According to a learned potential, quasi-harmonic to first order, on a structure that the potential relaxed and DFT didn't, Ba1 Mg2 Sb2 (No. 164) has an average linear thermal expansion coefficient at 300 K (machine-learning potential) of 11.6 10⁻⁶/K, a linear thermal expansivity α averaged over 300–1000 K with a machine-learned force field of 12.0 10⁻⁶/K, a thermodynamic Grüneisen parameter at 300 K computed with a machine-learned interatomic potential of 1.17, an α_V K_T (300 K, ML potential) of 1.45 MPa/K, a linear thermal expansion coefficient along the a axis at 300 K from a machine-learning potential of 10.6 10⁻⁶/K and a linear thermal expansivity parallel to b at T = 300 K (machine-learned force field) of 10.6 10⁻⁶/K.
At the PET-OMAD, quasi-harmonic to first order (on a structure that the potential relaxed and DFT didn't) level, Mo1 P4 Ti1 (No. 8) shows an average linear thermal expansion coefficient at 300 K (machine-learning potential) of 8.0 10⁻⁶/K, a linear thermal expansivity α averaged over 300–1000 K with a machine-learned force field of 8.9 10⁻⁶/K and a thermodynamic Grüneisen parameter at 300 K computed with a machine-learned interatomic potential of 1.41.
At the PET-OMAD, quasi-harmonic to first order (on a structure that the potential relaxed and DFT didn't) level, KPd3TlS2 (R-3m) shows an average linear thermal expansion coefficient at 300 K (machine-learning potential) of 33.0 10⁻⁶/K, a linear thermal expansion coefficient along the a axis at 300 K from a machine-learning potential of 4.9 10⁻⁶/K, a linear thermal expansivity parallel to b at T = 300 K (machine-learned force field) of 4.9 10⁻⁶/K and a coefficient of linear thermal expansion parallel to c at 300 K (machine learning force field) of 89.3 10⁻⁶/K.
At the a learned potential, quasi-harmonic to first order, on a structure that the potential relaxed and DFT didn't level, Hg4 In3 Pd2 Pr1 (No. 139) shows an average linear thermal expansion coefficient at 300 K (machine-learning potential) of 15.0 10⁻⁶/K, a linear thermal expansivity α averaged over 300–1000 K with a machine-learned force field of 15.3 10⁻⁶/K, a thermodynamic Grüneisen parameter at 300 K computed with a machine-learned interatomic potential of 1.98, an α_V K_T (300 K, ML potential) of 3.59 MPa/K, a linear thermal expansion coefficient along the a axis at 300 K from a machine-learning potential of 16.9 10⁻⁶/K and a linear thermal expansivity parallel to b at T = 300 K (machine-learned force field) of 16.9 10⁻⁶/K.
According to PET-MAD, quasi-harmonic to first order (on a structure that the potential relaxed and DFT didn't), Hf6OsSb2 (P-62m) has an average linear thermal expansion coefficient at 300 K (machine-learning potential) of 8.6 10⁻⁶/K, a linear thermal expansion coefficient along the a axis at 300 K from a machine-learning potential of 1.7 10⁻⁶/K, a linear thermal expansivity parallel to b at T = 300 K (machine-learned force field) of 1.7 10⁻⁶/K and a coefficient of linear thermal expansion parallel to c at 300 K (machine learning force field) of 22.4 10⁻⁶/K.
At the a learned potential, quasi-harmonic to first order, on a structure that the potential relaxed and DFT didn't level, Ge2 Sm1 Zn2 (No. 139) shows an average linear thermal expansion coefficient at 300 K (machine-learning potential) of 18.8 10⁻⁶/K, a thermodynamic Grüneisen parameter at 300 K computed with a machine-learned interatomic potential of 1.86, an α_V K_T (300 K, ML potential) of 3.92 MPa/K, a linear thermal expansion coefficient along the a axis at 300 K from a machine-learning potential of 15.1 10⁻⁶/K, a linear thermal expansivity parallel to b at T = 300 K (machine-learned force field) of 15.1 10⁻⁶/K and a coefficient of linear thermal expansion parallel to c at 300 K (machine learning force field) of 26.3 10⁻⁶/K.
According to a learned potential, quasi-harmonic to first order, on a structure that the potential relaxed and DFT didn't, TbNi2Ge2 (P4/nmm) has an average linear thermal expansion coefficient at 300 K (machine-learning potential) of 11.6 10⁻⁶/K, a linear thermal expansivity α averaged over 300–1000 K with a machine-learned force field of 12.2 10⁻⁶/K, a thermodynamic Grüneisen parameter at 300 K computed with a machine-learned interatomic potential of 1.84, an α_V K_T (300 K, ML potential) of 4.56 MPa/K, a linear thermal expansion coefficient along the a axis at 300 K from a machine-learning potential of 17.3 10⁻⁶/K and a linear thermal expansivity parallel to b at T = 300 K (machine-learned force field) of 17.3 10⁻⁶/K.
At the PET-OMAD, quasi-harmonic to first order (on a structure that the potential relaxed and DFT didn't) level, Cu1 Rb1 Te1 (No. 194) shows an average linear thermal expansion coefficient at 300 K (machine-learning potential) of 20.5 10⁻⁶/K, a linear thermal expansion coefficient along the a axis at 300 K from a machine-learning potential of 2.3 10⁻⁶/K, a linear thermal expansivity parallel to b at T = 300 K (machine-learned force field) of 2.3 10⁻⁶/K and a coefficient of linear thermal expansion parallel to c at 300 K (machine learning force field) of 56.9 10⁻⁶/K.
At the PET-OMAD, quasi-harmonic to first order (on a structure that the potential relaxed and DFT didn't) level, Nb2 Os1 Pt1 Sn2 (No. 115) shows an average linear thermal expansion coefficient at 300 K (machine-learning potential) of 7.0 10⁻⁶/K, a linear thermal expansion coefficient along the a axis at 300 K from a machine-learning potential of 7.4 10⁻⁶/K, a linear thermal expansivity parallel to b at T = 300 K (machine-learned force field) of 7.4 10⁻⁶/K and a coefficient of linear thermal expansion parallel to c at 300 K (machine learning force field) of 6.1 10⁻⁶/K.
According to PET-MAD, quasi-harmonic to first order (on a structure that the potential relaxed and DFT didn't), Na1 Nb1 Te2 (No. 194) has an average linear thermal expansion coefficient at 300 K (machine-learning potential) of 13.0 10⁻⁶/K, a thermodynamic Grüneisen parameter at 300 K computed with a machine-learned interatomic potential of 1.18, a linear thermal expansion coefficient along the a axis at 300 K from a machine-learning potential of 6.4 10⁻⁶/K, a linear thermal expansivity parallel to b at T = 300 K (machine-learned force field) of 6.4 10⁻⁶/K and a coefficient of linear thermal expansion parallel to c at 300 K (machine learning force field) of 26.4 10⁻⁶/K.
According to PET-OMat, quasi-harmonic to first order (on a structure that the potential relaxed and DFT didn't), Cu2 O3 Sr1 (No. 65) has an average linear thermal expansion coefficient at 300 K (machine-learning potential) of 11.1 10⁻⁶/K, a linear thermal expansivity α averaged over 300–1000 K with a machine-learned force field of 12.3 10⁻⁶/K, a linear thermal expansion coefficient along the a axis at 300 K from a machine-learning potential of 17.8 10⁻⁶/K, a linear thermal expansivity parallel to b at T = 300 K (machine-learned force field) of 3.2 10⁻⁶/K and a coefficient of linear thermal expansion parallel to c at 300 K (machine learning force field) of 12.4 10⁻⁶/K.
At the a learned potential, quasi-harmonic to first order, on a structure that the potential relaxed and DFT didn't level, As1 Lu1 Pd1 (No. 62) shows an average linear thermal expansion coefficient at 300 K (machine-learning potential) of 13.0 10⁻⁶/K, a linear thermal expansivity α averaged over 300–1000 K with a machine-learned force field of 13.3 10⁻⁶/K, a thermodynamic Grüneisen parameter at 300 K computed with a machine-learned interatomic potential of 2.20, an α_V K_T (300 K, ML potential) of 4.86 MPa/K, a linear thermal expansion coefficient along the a axis at 300 K from a machine-learning potential of 16.2 10⁻⁶/K and a linear thermal expansivity parallel to b at T = 300 K (machine-learned force field) of 11.4 10⁻⁶/K.
According to PET-OMAD, quasi-harmonic to first order (on a structure that the potential relaxed and DFT didn't), As1 Sb1 Ta1 (No. 12) has an average linear thermal expansion coefficient at 300 K (machine-learning potential) of 7.8 10⁻⁶/K, a linear thermal expansivity α averaged over 300–1000 K with a machine-learned force field of 8.0 10⁻⁶/K and a thermodynamic Grüneisen parameter at 300 K computed with a machine-learned interatomic potential of 1.38.
At the a learned potential, quasi-harmonic to first order, on a structure that the potential relaxed and DFT didn't level, Cs4 S5 Sb2 (No. 5) shows an average linear thermal expansion coefficient at 300 K (machine-learning potential) of 26.5 10⁻⁶/K, a thermodynamic Grüneisen parameter at 300 K computed with a machine-learned interatomic potential of 1.17 and an α_V K_T (300 K, ML potential) of 1.22 MPa/K.
According to PET-OMat, quasi-harmonic to first order (on a structure that the potential relaxed and DFT didn't), C2 Mo1 Th2 (No. 139) has an average linear thermal expansion coefficient at 300 K (machine-learning potential) of 5.2 10⁻⁶/K, a linear thermal expansivity α averaged over 300–1000 K with a machine-learned force field of 5.8 10⁻⁶/K, a thermodynamic Grüneisen parameter at 300 K computed with a machine-learned interatomic potential of 1.14, a linear thermal expansion coefficient along the a axis at 300 K from a machine-learning potential of 5.1 10⁻⁶/K, a linear thermal expansivity parallel to b at T = 300 K (machine-learned force field) of 5.1 10⁻⁶/K and a coefficient of linear thermal expansion parallel to c at 300 K (machine learning force field) of 5.5 10⁻⁶/K.
According to a learned potential, quasi-harmonic to first order, on a structure that the potential relaxed and DFT didn't, Gd3Co7Ni2B6 (Cmmm) has an average linear thermal expansion coefficient at 300 K (machine-learning potential) of 8.6 10⁻⁶/K, a linear thermal expansivity α averaged over 300–1000 K with a machine-learned force field of 9.9 10⁻⁶/K, a thermodynamic Grüneisen parameter at 300 K computed with a machine-learned interatomic potential of 1.57, an α_V K_T (300 K, ML potential) of 4.96 MPa/K, a linear thermal expansion coefficient along the a axis at 300 K from a machine-learning potential of 5.5 10⁻⁶/K and a linear thermal expansivity parallel to b at T = 300 K (machine-learned force field) of 7.0 10⁻⁶/K.
At the a learned potential, quasi-harmonic to first order, on a structure that the potential relaxed and DFT didn't level, Ba2 O3 Tl2 (No. 199) shows an average linear thermal expansion coefficient at 300 K (machine-learning potential) of 18.0 10⁻⁶/K, a thermodynamic Grüneisen parameter at 300 K computed with a machine-learned interatomic potential of 1.62, an α_V K_T (300 K, ML potential) of 3.05 MPa/K, a linear thermal expansion coefficient along the a axis at 300 K from a machine-learning potential of 18.0 10⁻⁶/K, a linear thermal expansivity parallel to b at T = 300 K (machine-learned force field) of 18.0 10⁻⁶/K and a coefficient of linear thermal expansion parallel to c at 300 K (machine learning force field) of 18.0 10⁻⁶/K.